AgScSnSe3 (Pnma) was studied in r2SCAN+rVV10, where its energy above hull equals 87 meV/atom, its cohesive energy equals 4.09 eV/atom, its density equals 5.73 g/cm³ and its formation energy with spin-orbit coupling equals -0.931 eV/atom.
ferroelectric LiNbO3 (R3c) was studied in HSE06+BSE, where its binding energy of the lowest direct exciton equals 0.700 eV, its energy of the lowest bright exciton equals 4.566 eV and its refractive index at 589 nm with excitons equals 2.365. When LiNbO3 (R3c) is measured, the refractive index is 2.286 (single crystal, n0).
Within HLE17, ScTiNO2 (I212121) is found to have a hole mass (harmonic mean over directions) of 0.974 m_e.
Within r2SCAN+rVV10 shifted to the HSE06 gap, monoclinic UTl2KSe4 (No. 10) is found to have a theoretical onset above band gap of 0.12 eV, an onset of direct absorption at 10 per μm of 2.23 eV, a direct absorption at 589 nm of 8.6 per μm and an efficiency of an ideal solar cell 0.5 μm thick by direct absorption of 29.0 %.